crystal, space group, system, theory, remark, result
Ca₃N₈SrTi₃V, "Pmm2, orthorhombic", -, r²SCAN, -, net magnetic moment 0.00 μB per atom
GeSbSe3, R3m, -, r2SCAN+rVV10, -, lowest optical phonon at the zone centre (negative if imaginary) 43.05 cm⁻¹
GaIn₅Rh₄Ru₂, "I4mm, tetragonal", -, PET-MAD-S 1.6 (machine-learned potential), -, lowest optical phonon at the zone centre (negative if imaginary) 67.48 cm⁻¹
Br₂Tl, "Pnna, orthorhombic", -, r2SCAN+rVV10, -, mean electron effective mass 0.64 electron masses
CuPrSn, "P6₃/mmc, hexagonal", -, r²SCAN, -, "electrons per atom (filled shells, Sn 5p) 3.3; band centre from the Fermi level (filled shells, Sn 5p) -2.20 eV"
wurtzite-stannite Cu₂MgSe₄Si(110) surface, -, "outermost layer MgSe, subsurface CuSe, from the bulk band edges", r²SCAN, -, surface electron affinity 3.64 eV
Ni₄Sb₄TiZr₂, "I4̄2m, tetragonal", 300 K, r²SCAN, -, lattice thermal conductivity 8.1 W/(m K); isotopically pure lattice thermal conductivity 8.2 W/(m K); lattice thermal conductivity in 100 nm grains 4.6 W/(m K); lattice thermal diffusivity 4.1 mm²/s; isochoric heat capacity 1.98 MJ/(m³ K); heat capacity weighted anharmonic linewidth percent of frequency 0.61
Fe₃H₂₂Mg₄Yb₄, "P4̄3m, cubic", -, r2SCAN+SOC, "The undoped crystal's own electrons and holes change the coefficient by 10 μV/K or more up to 10²¹ per cm³ at 300 K, up to 10²¹ at 600 K and up to 10²¹ at 900 K, and the second set's often at heavier doping and lower temperature too. Those values, of which some even have their sign reversed, hang on the gap, and on giving electrons and holes the same relaxation time. r2SCAN can close a real gap. HSE06 gives these bands a gap of 1.35 eV; The holes are so heavy that they may hop rather than move in bands, which the calculation assumes", undoped Seebeck coefficient (300 K) -102 μV/K; undoped Seebeck coefficient (600 K) -104 μV/K; undoped Seebeck coefficient (900 K) -104 μV/K
La₅SnZn₂, "I4/mcm, tetragonal", -, r²SCAN, -, magnetisation 0.041 T; spin polarisation at Fermi level 2 %
orthorhombic ZrSi(010) grown on orthorhombic GeS(100), -, -, r2SCAN+rVV10, -, shortest distance across 2.54 Å; interface dipole 0.06 eV
AgRu₅Y₆, "Immm, orthorhombic", 99Ru Mössbauer parameters, r²SCAN, -, mean isomer shift against Ru metal -0.18 mm/s
CsO₂PS, "Immm, orthorhombic", -, r²SCAN, -, formation energy -1.77 eV per atom
α-cesium chloride, "Pm3̄m, cubic", -, r2SCAN+rVV10, -, nearest neighbours (Cs–Cl) 3.54 Å
GaInP₂(112̄0) surface, "R3̄m, rhombohedral", 6.0 Å thick film, GGA-PBEsol, -, surface electron affinity 4.78 eV
CrP (chromium monophosphide), "P6₃/mmc, hexagonal", -, r²SCAN, -, field gradient Vzz (Cr) -3.72 ×10²¹ V/m²; field gradient's asymmetry (Cr) 0.60; quadrupole coupling size (Cr) 13.5 MHz; highest NQR line (Cr) 7.14 MHz; field gradient Vzz (P) 0.34 ×10²¹ V/m²; field gradient's asymmetry (P) 0.86
C₁₀H₁₇NO, "P1̄, triclinic", -, r2SCAN+rVV10, -, mean electron effective mass 9.40 electron masses
Pd₄Y₁₁Zn₉, "Cmmm, orthorhombic", -, r²SCAN, -, mean Bader charge (Y) 1.53 e; mean Bader charge (Pd) -1.60 e; mean Bader charge (Zn) -1.16 e
MgPd6Cu2, P42/mnm, -, r²SCAN, -, shear modulus 51 GPa; Young's modulus 138 GPa
Ag₂I₄KTl, "I222, orthorhombic", -, r2SCAN+rVV10, -, nearest neighbours (Ag–I) 2.66 Å; nearest neighbours (K–I) 3.50 Å; nearest neighbours (Tl–I) 3.50 Å
Bi₅HfLa₃, "P6₃/mcm, hexagonal", isolated Sn solute atom, r2SCAN+rVV10, it replaces Bi; with a chemical potential of -0.48 eV for the replaced atom, heat of solution from its element -0.12 eV
AsCs₂K₂Mg₄Sb₃, "I4mm, tetragonal", -, GGA-PBEsol, doubtful, mean electronic relative permittivity 7.746; long-wavelength refractive index (mean over directions) 2.783
KNa2SbBr6, R3, -, r2SCAN+rVV10 shifted to the HSE06 gap, -, refractive index at 589 nm (across c) 2.05; refractive index at 589 nm (along c) 2.04
OS₂Y₂, "P2₁/c, monoclinic", conduction-band electrons, r2SCAN+SOC, -, highest power factor over relaxation time (300 K) 15 ×10¹⁰ W/(m K² s); highest power factor over relaxation time (600 K) 25 ×10¹⁰ W/(m K² s); highest power factor over relaxation time (900 K) 28 ×10¹⁰ W/(m K² s)
AlRh₂Sc₈, "Imm2, orthorhombic", -, r²SCAN, -, resistivity times mean free path along worst axis 38.0 ×10⁻¹⁶ Ω m²